Computed values

Within PET-OMAD-S (machine-learned potential), Pb4SnSSe4 (C2/m) is found to have a cell volume V (20 atoms) of 549.2 Å³.

Within r²SCAN, RbZnP (P6_3/mmc) is found to have a conventional cell volume (Z = 2) of 156.6 Å³.

Within r²SCAN, PrAuPb (P6_3/mmc) is found to have a volume of the conventional unit cell (Z = 2) of 161.0 Å³.

Within GGA-PBE, B4C (Cm) is found to have a cell volume of 217.8 Å³ and a number of formula units Z of 6.

Ag2HgGeSe2Te2 (P1) was studied in PET-OMat-S (machine-learned potential), where its cell volume equals 242.0 Å³, its number of atoms in the cell equals 8 and its volume per atom equals 30.25 Å³.

BaGa2Po4 (I422) was studied in r2SCAN+rVV10, where its unit cell volume equals 518.7 Å³ and its number of formula units Z equals 2.

ZnV2TeO8 (P2_1/c) was studied in r2SCAN+U, where its conventional cell volume (48 atoms) equals 689.3 Å³.

Within r²SCAN, YNiHf2N4 (Cmcm) is found to have a cell volume V of 378.9 Å³ and a number of atoms in the cell of 32.

PbCdTe2 (R3m) was studied in PBE+D3(BJ), where its volume of the conventional unit cell (hexagonal axes, Z = 3) equals 444.8 Å³.

Within GGA-PBEsol, PdTe (R3m) is found to have a volume of the conventional unit cell (hexagonal axes, Z = 9) of 395.2 Å³ and a volume per atom of 21.95 Å³.

Within HSE12s, NbMoIr2Al4 (P-4m2) is found to have a volume of the unit cell of 120.7 Å³, a number of atoms in the cell of 8 and a volume per atom of 15.08 Å³.

WB2 (Pmmn) was studied in GGA-PBEsol, where its volume of the unit cell equals 56.64 Å³, its number of atoms in the cell equals 6 and its volume per atom equals 9.440 Å³.